Simulation summary

Crystal & Symmetry & Functional & Result \\
\hline
Sc$_2$Ti$_2$O$_5$Se$_2$ & No. 139 & DFT (r2SCAN) & hole Frohlich coupling 1.74; hole polaron binding 114 meV \\
CuScSeS & No. 12 & DFT (r2SCAN) & hole Frohlich coupling 0.585; hole polaron binding 21 meV; hole polaron mass 0.45 m_e; mean longitudinal polar phonon 36 meV \\
ZnInGaTe3S & P1 & r²SCAN+rVV10 and r²SCAN & hole Frohlich coupling 0.630; hole polaron binding 16 meV; mean longitudinal polar phonon 25 meV \\
Zn$_3$BeTe$_4$ & No. 121 & r²SCAN+rVV10 and r²SCAN & hole Frohlich coupling 0.453; hole polaron binding 13 meV; mean longitudinal polar phonon 28 meV \\
triclinic BiTaO$_4$ & - & DFT (r2SCAN) & hole Frohlich coupling 3.11; hole polaron binding 222 meV; mean longitudinal polar phonon 68 meV \\
Ba$_7$Pd(BO$_3$)$_6$ & No. 148 & DFT (r2SCAN) & hole Frohlich coupling 10.1; mean longitudinal polar phonon 44 meV \\
X1-La$_2$SiO$_5$ & - & DFT (r2SCAN) & hole Frohlich coupling 4.75; hole polaron binding 307 meV; mean longitudinal polar phonon 60 meV \\
WMo$_2$Te$_4$Se$_2$ & No. 156 & r²SCAN+rVV10 and r²SCAN & hole Frohlich coupling 0.093; hole polaron binding 2.9 meV; mean longitudinal polar phonon 31 meV \\
CaBiBS$_4$ & No. 12 & r²SCAN+rVV10 and r²SCAN & hole Frohlich coupling 2.67; hole polaron binding 66 meV; mean longitudinal polar phonon 24 meV \\
ZnTiF$_6$ & No. 148 & DFT (r2SCAN) & hole Frohlich coupling 7.92; mean longitudinal polar phonon 60 meV \\